Calculated properties

| formula | space group | method | result |
|---|---|---|---|
| PtAsO4 | I41md | r2SCAN | states at Fermi level with spin-orbit coupling 0.26 per eV per atom |
| Li4MnI6F | F-43m | r2SCAN+U+rVV10 | states at Fermi level with spin-orbit coupling 0.31 per eV per atom |
| W2Si (tungsten silicide) | I4/mcm | r2SCAN | states at Fermi level with spin-orbit coupling 0.56 per eV per atom; cohesive energy with spin-orbit coupling 6.73 eV/atom |
| Sr4CrTa3O12 | Im-3m | r2SCAN+U | states at Fermi level with spin-orbit coupling 0.18 per eV per atom |